Task: estimate the r2SCAN result for BaTa2O6 (Fm-3m).
Answer: density 7.78 g/cm³ and energy above competing phases 76 meV/atom
In experiments on BaTa2O6 (hexagonal, P6/mmm), the density is 7.65 g/cm³ (experimental density).

Q: What does r2SCAN+rVV10 give for NaY(IO3)4 (Cc, No. 9)?
A: The density is 5.05 g/cm³, the energy above competing phases is -6 meV/atom and the cohesive energy is 3.63 eV/atom.

Task: estimate the r2SCAN result for CsTaWO6 (Cm, No. 8).
Answer: density 6.78 g/cm³, energy above competing phases 136 meV/atom and cohesive energy 6.33 eV/atom

Q: What does r2SCAN give for niobium(V) oxide (Cmm2, No. 35)?
A: The density is 4.50 g/cm³, the energy above competing phases is 17 meV/atom and the cohesive energy is 6.74 eV/atom.
In experiments on Nb2O5 (monoclinic), the density is 4.6 g/cm³. In experiments on Nb2O5 (phase not stated), the cohesive energy is 6.85 eV per atom (atomization enthalpy at 298 K, from measured heats, thermochemical cycle).